- Ba2LaTaO6 (P21/c): r2SCAN meta-GGA (remark: without LO-TO splitting) highest-frequency Γ mode without LO–TO splitting 783 1/cm
- Pb3Hg2Se5 (#160): optB88-vdW (remark: without LO-TO splitting) highest-frequency Γ mode without LO–TO splitting 167 1/cm
- AgTeO4 (#14): PBEsol+U (remark: without LO-TO splitting) highest-frequency Γ mode without LO–TO splitting 713 1/cm
- TlNaS (#129): DFT (PBEsol) (remark: without LO-TO splitting) highest-frequency Γ mode without LO–TO splitting 213 1/cm
- LaSi2TaO8 (#119): DFT (PBEsol) (remark: without LO-TO splitting) highest-frequency Γ mode without LO–TO splitting 1029 1/cm
- Y3VO6 (Cmc21): r2SCAN+U (remark: without LO-TO splitting) highest-frequency Γ mode without LO–TO splitting 642 1/cm
- La4S2TeSeH4 (#12), under biaxial strain of +2.4% in the (001) plane: DFT (PBEsol) (remark: without LO-TO splitting) highest-frequency Γ mode without LO–TO splitting 1076 1/cm
- HfNiBi (#216): DFT (PBEsol) (remark: without LO-TO splitting) highest-frequency Γ mode without LO–TO splitting 187 1/cm